{"formula": "CuMn2InTe4", "sg": "I-42m", "xc": "DFT (PBE)", "total spin moment [μB per formula unit]": 0.00}